formula  space group  case  theory  remark  result
orthorhombic Zn₂Mg₉Ba₃  Immm  -  r²SCAN  -  barium 5d density of states at the Fermi energy per eV per barium atom 1.22; zinc 3d density of states at the Fermi energy per eV per zinc atom 0.004
HfMoGa6  P4/mmm  -  r²SCAN  -  magnetization M 0.04 μB per atom
MgSbF5  P21/c  at 300 K  r²SCAN  -  50% quantile of the κL-weighted phonon frequency distribution for a 100 nm grain size 55 cm^-1; 90% quantile of the κL-weighted phonon frequency distribution for a 100 nm grain size 239 cm^-1
VMn  Pm-3m  -  r²SCAN, from the optical spectrum  -  free-carrier plasma frequency ωp 4.74 eV
tetragonal MgBeGe₂As₄  I4̄2m  -  BEEF-vdW  without LO-TO splitting  highest phonon wavenumber at q = 0 (without LO–TO splitting) 488 cm^-1
orthorhombic TiMgK₂S₄  Fddd  -  r²SCAN+rVV10  -  volume per atom 27.2 Å³/atom
trigonal CdBi₉Ca₄SbO₃₀  P3  -  HSE06  -  computed Eg 2.46 eV
tetragonal CdBaAsF  P4/nmm  -  HSE06 with spin–orbit coupling  -  intrinsic thermopower at 900 K with a scattering rate proportional to the density of states -765 μV/K
orthorhombic ZnIrRuZr  Pmmm  -  r²SCAN  -  formation energy from the elements -0.55 eV/atom
tetragonal Mo₃Nb₂Ta (110) surface  P4/mmm  9.0 Å slab  r²SCAN+SOC  -  WF 4.50 eV
triclinic C₁₄H₂₆CdN₂O₁₄S₂  P1̄  -  r²SCAN+rVV10  -  hole effective mass along the a axis 1.0 m₀; mh* (5° from b*) 33 m₀
trigonal K₂Rb₃CsAs₂  P3m1  -  PBEsol  -  bulk elastic modulus 13 GPa